Calculated properties

rock-salt CaS in Fm-3m, O on S's site | DD-RSH-CAM (remark: further charges may be stable) | transition level (2+/0) above Ev: 0.62 eV | transition level (2+/0) below Ec: 3.60 eV
hexagonal cadmium selenide, point defect La_Cd | hybrid DFT (HSE06) (remark: further charges may be stable) | donor level (+/0) above Ev: 1.57 eV | donor level (+/0) below Ec: 0.02 eV
AgInS2 in R-3m, interstitial H | hybrid DFT (HSE06) | donor level (+/0) above Ev: 0.90 eV | donor level (+/0) below Ec: 0.01 eV
DyCsS₄ in P4/nbm, point defect As_S | hybrid DFT (HSE06) (remark: 4f levels left out) | acceptor level (0/-) above Ev: 0.63 eV | acceptor level (0/-) below Ec: 1.36 eV
rutile stannic oxide in P4₂/mnm, Zn_Sn-Sb_Sn complex | PBE0 | double donor level (2+/+) above Ev: 0.45 eV | donor level (+/0) above Ev: 0.87 eV | acceptor level (0/-) above Ev: 1.33 eV
In₂CdGeAs₄ in I4̄2m, point defect V_In | r²SCAN+rVV10 with HSE06 band edges (remark: further charges may be stable) | donor level (+/0) above Ev: 0.46 eV | donor level (+/0) below Ec: 0.00 eV
GaZnAgTe₃ in Cm, point defect Zn_Ga | hybrid DFT (HSE06) | acceptor level (0/-) above Ev: 0.03 eV | acceptor level (0/-) below Ec: 0.94 eV
zircon-type hafnium orthosilicate, Al_Si-Al_Si complex | PBE0 (remark: the host may rearrange around Al_Si–Al_Si(+1)) | donor level (+/0) above Ev: 0.82 eV
Hf₂Ba₃O₇ in I4/mmm, point defect Hf_Ba, 4e site (0, 0, 0.19) | hybrid DFT (HSE06) (remark: further charges may be stable) | double donor level (2+/+) above Ev: 4.40 eV | double donor level (2+/+) below Ec: 0.78 eV | donor level (+/0) above Ev: 4.45 eV | donor level (+/0) below Ec: 0.73 eV
beta-antimony(III) oxide, point defect Fe_Sb | r²SCAN with HSE06 band edges (remark: further charges may be stable) | donor level (+/0) above Ev: 0.56 eV | donor level (+/0) below Ec: 2.64 eV | acceptor level (0/-) above Ev: 1.32 eV | acceptor level (0/-) below Ec: 1.87 eV | double acceptor level (-/2-) above Ev: 2.91 eV
ordered MgTe₀.₂₅Se₀.₇₅ in R3m, point defect V_Mg, Wyck. 3a, frac. coords. 0 0 0 | r²SCAN+rVV10 with HSE06 band edges (remark: further charges may be stable) | double acceptor level (-/2-) above Ev: 1.96 eV | double acceptor level (-/2-) below Ec: 0.50 eV
ordered W₀.₅Mo₀.₅S₂ in Cmm2, point defect Ni_W | r²SCAN+rVV10 with HSE06 band edges | donor level (+/0) above Ev: 0.14 eV | donor level (+/0) below Ec: 1.40 eV | acceptor level (0/-) above Ev: 0.55 eV | acceptor level (0/-) below Ec: 0.99 eV | double acceptor level (-/2-) above Ev: 1.08 eV | double acceptor level (-/2-) below Ec: 0.46 eV